DFT results

Task: estimate the r2SCAN result for Al4AuLaSi2 [R-3m, No. 166].
Answer: unscreened Drude ħω_p 3.78 eV, lowest of the three principal unscreened plasma energies 2.17 eV, energy of the lowest plasmon mode 14.51 eV, solar absorptance of an opaque sample 50 %, daylight transmittance of a 10 nm film 21 % and width of the photon-energy range with hyperbolic dispersion 0.00 eV

Q: What does evGW@r2SCAN give for a Cs-on-Rb substitution in ZrRb2Br6 [I4/m, No. 87] (1 in every 8 substituted)?
A: The computed widest gap in the density of states around E_F is 5.828 eV and the computed HOMO-LUMO gap is 5.828 eV.